Computed values

We ran HSE06 on In2AlN2Sb [P3m1] (remark: doubtful) and found that its density of electronic states g(E) within roughly 0.4 eV on either side of the Fermi level is 0.119 states/eV per atom.
We ran r2SCAN on WTiMo₂Se₇S [P1] (pair in the close arrangement) and found that its density of electronic states g(E) within roughly 0.4 eV on either side of the Fermi level is 0.327 states/eV per atom.
When P on the C site in orthorhombic ditungsten carbide (doped with 25% phosphorus) is calculated with PBEsol, the density of electronic states g(E) within roughly 0.4 eV on either side of the Fermi level is 0.513 states/eV per atom.
We ran PBEsol on Zr on the Nb site in Nb₂Zn₃Ga [R-3m] (on 1 of 8 sublattice sites) and found that its density of electronic states g(E) within roughly 0.4 eV on either side of the Fermi level is 0.480 states/eV per atom.